Sr3Ti2SnO9 (space group P-3m1), -2.4% [11-20] uniaxial strain; DFT-HSE06; theoretical electronic band gap 4.13 eV